DFT results

compound; space group; method; remark; result
tetragonal RuRhPt; I4mm, no. 107; r2SCAN; -; "unit cell volume 84.96 Å³; number of atoms in the cell 6"
monoclinic Zr2TiPdNi3P4; Pm, no. 6; PBEsol; -; "unit cell volume 158.0 Å³; number of formula units Z 1"
tetragonal ZnSn4SeTe4; I4mm, no. 107; AM05; -; unit cell volume (Z = 2) 573.7 Å³
tetragonal BaPdGaSi2; I4mm, no. 107; PBEsol; -; "cell volume V 200.4 Å³; number of atoms in the cell 10; volume per atom 20.04 Å³"
monoclinic Na3MoN3; C2/m, no. 12; SCAN; -; "unit-cell volume 422.8 Å³; number of formula units Z 4"
orthorhombic W3Rh5; Amm2, no. 38; r2SCAN; -; volume of the conventional unit cell (Z = 2) 229.6 Å³
orthorhombic RhSn; Pnma, no. 62; PBEsol; -; "unit cell volume 146.8 Å³; number of formula units Z 4"
rhombohedral Sc4Te3; R-3m, no. 166; PBE+D3(BJ); -; "cell volume V (hexagonal axes) 523.9 Å³; number of formula units Z 3"
rock salt hafnium(IV) carbide; Fm-3m, no. 225; PBEsol; -; unit-cell volume (Z = 4) 98.46 Å³
hexagonal LiFeN; P6_3mc, no. 186; PBE; -; unit cell volume (6 atoms) 65.56 Å³
rhombohedral Cd6ZnTe7; R3m, no. 160; r2SCAN; -; "volume of the unit cell (hexagonal axes) 1440 Å³; number of atoms in the cell 42"
MnNiAs2; P-3m1; PBE; -; unit cell volume (Z = 1) 60.08 Å³
rhombohedral Sc2Rh3Ga; R-3m, no. 166; r2SCAN; -; unit cell volume (hexagonal axes, 18 atoms) 292.1 Å³
Ruddlesden–Popper Sr3V2O7; -; PET-OMAD-S (machine-learned potential); -; "unit cell volume 289.3 Å³; number of atoms in the cell 24"
CoRh5Ga6; Immm; r2SCAN; -; "cell volume V 319.4 Å³; number of atoms in the cell 24; volume per atom 13.31 Å³"
rhombohedral NaLiPbGeCl6; R3, no. 146; HSE06; -; "unit cell volume (hexagonal axes, 30 atoms) 861.4 Å³; volume per atom 28.71 Å³"
tetragonal BaCaZr2O6; P4/mmm, no. 123; rigid-ion Morse (force field); -; "cell volume V (10 atoms) 143.9 Å³; volume per atom 14.39 Å³"
rhombohedral SrSnS3; R-3c, no. 167; revTPSS; -; "cell volume (hexagonal axes, Z = 6) 726.9 Å³; volume per atom 24.23 Å³"
tetragonal Ag2HgSnSe4; I-42m, no. 121; PBEsol; -; "cell volume 438.3 Å³; number of formula units Z 2"
orthorhombic MoTi3Si2Ge2; Pmm2, no. 25; PBEsol; -; "cell volume V 120.4 Å³; number of atoms in the cell 8; volume per atom 15.05 Å³"
tetragonal Cu2GaAlSe4; I-4, no. 82; r²SCAN+rVV10; -; "cell volume V 343.0 Å³; number of atoms in the cell 16; volume per atom 21.44 Å³"
orthorhombic Be8Hf3Zr; Fmmm, no. 69; PBEsol; -; "unit cell volume 621.7 Å³; number of formula units Z 4"
orthorhombic BaAg2TiSe4; I222, no. 23; CHGNet 0.3.0+D3(BJ) (machine-learned potential); doubtful: it relaxed to a cell whose proportions differ from the given one's by over 8%; cell volume V (Z = 2) 409.2 Å³
monoclinic ZnGa2Se4 (zinc selenogallate); P2_1/m, no. 11; r²SCAN+rVV10; -; "volume of the unit cell 326.2 Å³; number of formula units Z 2"